[r²SCAN] Eu3Cu2Se4 (europium copper selenide) in C2/m, #12: unit cell volume (18 atoms) = 444.8 Å³